Computed values

compound	space group	method	field gradient Vzz (Ti) [×10²¹ V/m²]	field gradient's asymmetry (Ti)	quadrupole coupling size (Ti) [MHz]	highest NQR line (Ti) [MHz]
Ag3Au12Ti	P4/mmm	r2SCAN meta-GGA	1.65	0.00	9.84	2.11